## Pm-3m MgAg(110) on a R-3m KSmS2(10-14) substrate, lattice match 2
r²SCAN+rVV10 results
remark: this method failed a lab check: work of separation
work of separation: 0.572 J/m²

## Fm-3m gold(110) on a P4mm lead titanate (100) substrate
r²SCAN+rVV10 results
remark: this method failed a lab check: work of separation
work of separation: 0.976 J/m²

## Fm-3m lanthanum phosphide (100) on an Ia-3 scandium oxide (100) substrate
r²SCAN+rVV10 results
work of separation: 1.39 J/m²
shortest distance across: 2.26 Å
interface dipole: 1.24 eV

## Pm-3m barium stannate (110) on a Pm-3m strontium zirconate (110) substrate, lattice match 2
r²SCAN+rVV10 results
work of separation: 3.15 J/m²
shortest distance across: 2.06 Å
interface dipole: 0.160 eV